Computed values

r2SCAN predicts that Li5IrO6 in C2/m, No. 12 has an energy above the hull (EAH) of 0.0 meV/atom, a cohesive energy E_c of 4.34 eV per atom, a density of states at the Fermi energy of 0.32 per eV per atom, a bare Sommerfeld coefficient of 9.0 mJ/(mol K²), a mass per unit volume of 5.24 g/cm³ and a formation energy per atom including spin-orbit coupling of -1.676 eV per atom.
r2SCAN gives Ba3Pd4P4 in C2/m an energy above the hull (EAH) of 52 meV/atom, a cohesive energy E_c of 4.24 eV per atom, a density of states at the Fermi energy of 0.51 per eV per atom, a bare Sommerfeld coefficient of 13.1 mJ/(mol K²) and a mass per unit volume of 6.66 g/cm³.
r2SCAN predicts that MnPt12Zn3 in P4/mmm, No. 123 has an energy above the hull (EAH) of 0.0 meV/atom, a cohesive energy E_c of 5.14 eV per atom, a density of states at the Fermi energy of 0.77 per eV per atom, a bare Sommerfeld coefficient of 29.1 mJ/(mol K²), a mass per unit volume of 18.17 g/cm³ and a formation energy per atom including spin-orbit coupling of -0.382 eV per atom.
r2SCAN predicts that SrAg2In2 in I4/mmm, No. 139 has an energy above the hull (EAH) of 55 meV/atom, a cohesive energy E_c of 2.78 eV per atom, a density of states at the Fermi energy of 0.43 per eV per atom, a bare Sommerfeld coefficient of 5.10 mJ/(mol K²) and a mass per unit volume of 6.83 g/cm³.
r2SCAN predicts that La2IrAu3Ga4 in P-4m2, No. 115 has an energy above the hull (EAH) of 38 meV/atom, a cohesive energy E_c of 4.40 eV per atom, a density of states at the Fermi energy of 0.48 per eV per atom, a bare Sommerfeld coefficient of 11.4 mJ/(mol K²), a mass per unit volume of 10.98 g/cm³ and a formation energy per atom including spin-orbit coupling of -0.760 eV per atom.
r2SCAN gives CaScAl4 in F-43m, No. 216 an energy above the hull (EAH) of 45 meV/atom, a cohesive energy E_c of 3.81 eV per atom, a density of states at the Fermi energy of 0.54 per eV per atom, a bare Sommerfeld coefficient of 7.68 mJ/(mol K²) and a mass per unit volume of 2.74 g/cm³.
r2SCAN predicts that Ca6Ni2Ag in Immm, No. 71 has an energy above the hull (EAH) of 54 meV/atom, a cohesive energy E_c of 2.82 eV per atom, a density of states at the Fermi energy of 0.67 per eV per atom, a bare Sommerfeld coefficient of 14.22 mJ/(mol K²) and a mass per unit volume of 3.05 g/cm³.
r2SCAN gives Ag5Au2Zn12 in C2/m, No. 12 an energy above the hull (EAH) of 50 meV/atom, a cohesive energy E_c of 2.10 eV per atom, a density of states at the Fermi energy of 0.23 per eV per atom, a bare Sommerfeld coefficient of 10.3 mJ/(mol K²), a mass per unit volume of 9.56 g/cm³ and a formation energy per atom including spin-orbit coupling of -0.061 eV per atom.
r2SCAN gives La2MgAg4Zn3 in P-4m2 an energy above the hull (EAH) of 60 meV/atom, a cohesive energy E_c of 2.80 eV per atom, a density of states at the Fermi energy of 0.69 per eV per atom, a bare Sommerfeld coefficient of 16.2 mJ/(mol K²) and a mass per unit volume of 7.15 g/cm³.
r2SCAN predicts that MgPd4In in Cmmm, No. 65 has an energy above the hull (EAH) of 70 meV/atom, a cohesive energy E_c of 3.95 eV per atom, a density of states at the Fermi energy of 0.34 per eV per atom, a bare Sommerfeld coefficient of 4.86 mJ/(mol K²) and a mass per unit volume of 9.82 g/cm³.
r2SCAN predicts that Mo2Pd8Cu in C2/m, No. 12 has an energy above the hull (EAH) of 29 meV/atom, a cohesive energy E_c of 4.42 eV per atom, a density of states at the Fermi energy of 0.79 per eV per atom, a bare Sommerfeld coefficient of 20.6 mJ/(mol K²) and a mass per unit volume of 11.38 g/cm³.
r2SCAN gives MgRh2IrB in P4/mmm, No. 123 an energy above the hull (EAH) of 76 meV/atom, a cohesive energy E_c of 5.57 eV per atom, a density of states at the Fermi energy of 0.49 per eV per atom, a bare Sommerfeld coefficient of 5.85 mJ/(mol K²), a mass per unit volume of 10.62 g/cm³ and a formation energy per atom including spin-orbit coupling of -0.381 eV per atom.
r2SCAN+rVV10 predicts that La3AuN in P4/mbm, No. 127 has an energy above the hull (EAH) of 56 meV/atom, a cohesive energy E_c of 5.25 eV per atom, a density of states at the Fermi energy of 0.72 per eV per atom, a bare Sommerfeld coefficient of 8.45 mJ/(mol K²), a mass per unit volume of 8.29 g/cm³ and a formation energy per atom including spin-orbit coupling of -1.002 eV per atom.
r2SCAN+rVV10 gives CaPb2CdTe4 in P2/m, No. 10 an energy above the hull (EAH) of 59 meV/atom, a cohesive energy E_c of 3.27 eV per atom, a density of states at the Fermi energy of 0.006 per eV per atom, a bare Sommerfeld coefficient of 0.112 mJ/(mol K²), a mass per unit volume of 6.96 g/cm³ and a formation energy per atom including spin-orbit coupling of -0.745 eV per atom.
r2SCAN predicts that Ti3Cu4In in P4/mmm, No. 123 has an energy above the hull (EAH) of 92 meV/atom, a cohesive energy E_c of 4.10 eV per atom, a density of states at the Fermi energy of 0.56 per eV per atom, a bare Sommerfeld coefficient of 10.48 mJ/(mol K²) and a mass per unit volume of 7.24 g/cm³.
r2SCAN gives MnPd12Ag3 in P4/mmm, No. 123 an energy above the hull (EAH) of 12 meV/atom, a cohesive energy E_c of 3.93 eV per atom, a density of states at the Fermi energy of 0.90 per eV per atom, a bare Sommerfeld coefficient of 34.1 mJ/(mol K²) and a mass per unit volume of 11.23 g/cm³.
r2SCAN gives Ta5GaSn2 in I4/mcm, No. 140 an energy above the hull (EAH) of 21 meV/atom, a cohesive energy E_c of 6.28 eV per atom, a density of states at the Fermi energy of 0.56 per eV per atom, a bare Sommerfeld coefficient of 10.56 mJ/(mol K²), a mass per unit volume of 13.9 g/cm³ and a formation energy per atom including spin-orbit coupling of -0.159 eV per atom.
r2SCAN gives Chevrel-phase ErMo6Se8 an energy above the hull (EAH) of 22 meV/atom, a density of states at the Fermi energy of 0.50 per eV per atom, a bare Sommerfeld coefficient of 17.5 mJ/(mol K²) and a mass per unit volume of 7.45 g/cm³.
r2SCAN+U gives CrRuO4 in Cmmm an energy above the hull (EAH) of 7 meV/atom, a density of states at the Fermi energy of 0.34 per eV per atom, a bare Sommerfeld coefficient of 4.80 mJ/(mol K²) and a mass per unit volume of 5.93 g/cm³.
r2SCAN gives MgIn3Sn3 in R-3, No. 148 an energy above the hull (EAH) of 120 meV/atom, a cohesive energy E_c of 2.61 eV per atom, a density of states at the Fermi energy of 0.48 per eV per atom, a bare Sommerfeld coefficient of 7.91 mJ/(mol K²), a mass per unit volume of 6.65 g/cm³ and a formation energy per atom including spin-orbit coupling of 0.067 eV per atom.
r2SCAN predicts that SrMg3Zn2 in P6/mmm has an energy above the hull (EAH) of 0.0 meV/atom, a cohesive energy E_c of 1.80 eV per atom, a density of states at the Fermi energy of 0.44 per eV per atom, a bare Sommerfeld coefficient of 6.24 mJ/(mol K²) and a mass per unit volume of 3.42 g/cm³.
r2SCAN+rVV10 predicts that Ba8Pd2Cu in C2/m, No. 12 has an energy above the hull (EAH) of 78 meV/atom, a cohesive energy E_c of 2.96 eV per atom, a density of states at the Fermi energy of 0.61 per eV per atom, a bare Sommerfeld coefficient of 15.7 mJ/(mol K²) and a mass per unit volume of 4.30 g/cm³.
r2SCAN+rVV10 gives Ba3Pd2As3 in Cmcm an energy above the hull (EAH) of 28 meV/atom, a cohesive energy E_c of 4.20 eV per atom, a density of states at the Fermi energy of 0.27 per eV per atom, a bare Sommerfeld coefficient of 5.20 mJ/(mol K²) and a mass per unit volume of 6.52 g/cm³.
r2SCAN predicts that Na3CeTi2Se6 in C2/m, No. 12 has an energy above the hull (EAH) of 38 meV/atom, a cohesive energy E_c of 4.20 eV per atom, a density of states at the Fermi energy of 0.27 per eV per atom, a bare Sommerfeld coefficient of 7.7 mJ/(mol K²) and a mass per unit volume of 4.54 g/cm³.